Computed values

[isotropic Eliashberg theory in r²SCAN] orthorhombic Zr3GaO (space group Cmcm): r2SCAN superconducting transition temperature from isotropic Eliashberg theory = 0.8 K